Simulation summary

| crystal | space group | theory | result |
|---|---|---|---|
| scheelite-type LuVO4 | I41/a | r2SCAN+rVV10 | unit cell volume (24 atoms) 268.8 Å³ |
| (N2S3)(AsF6)2 | P1 | r2SCAN+D3 | unit cell volume (Z = 1) 267.5 Å³ |
| SrNiSi2 | R3m | HSE06 | unit cell volume (hexagonal axes, Z = 3) 231.0 Å³; volume per atom 19.25 Å³ |
| NiTeS2 | R-3m | MACE-MPA-0 (machine-learned potential) | unit cell volume (hexagonal axes) 244.2 Å³; number of atoms in the cell 12 |
| Th2AsTe | R-3m | r2SCAN+rVV10 | unit cell volume (hexagonal axes) 349.4 Å³; number of atoms in the cell 12 |
| GdYN2 | P-6m2 | AM05+U | unit cell volume (Z = 1) 69.08 Å³; volume per atom 17.27 Å³ |
| LaRh6Ge4 | P-6m2 | r2SCAN | unit cell volume (11 atoms) 173.1 Å³ |
| Nb4W3 | R-3m | r2SCAN+SOC | unit cell volume (hexagonal axes, Z = 3) 355.0 Å³; volume per atom 16.91 Å³ |
| C6H7N3O3 | P21/c | PET-OMat-S+D3(BJ) (machine-learned potential) | unit cell volume (76 atoms) 707.1 Å³; volume per atom 9.304 Å³ |
| V3Rh5 | Amm2 | HSE06 | unit cell volume 211.0 Å³; number of formula units Z 2 |
| Ba2Cu2O3 | C2/m | r2SCANh | unit cell volume 295.0 Å³; number of formula units Z 2 |
| MgHgZn2Te4 | Cm | PBEsol | unit cell volume 492.9 Å³; number of atoms in the cell 16 |
| cubic GeTiO3 | - | PBE | unit cell volume 58.53 Å³; number of formula units Z 1 |
| Ti2Ru5B4 | Pbam | r2SCAN | unit cell volume 244.4 Å³; number of atoms in the cell 22 |
| CsLaTeS | P1 | PET-OMAD-S (machine-learned potential) | unit cell volume 439.4 Å³; number of formula units Z 3; volume per atom 36.62 Å³ |
| BaCrF4 | R-3 | r2SCAN+U | unit cell volume (hexagonal axes) 949.3 Å³; number of atoms in the cell 54 |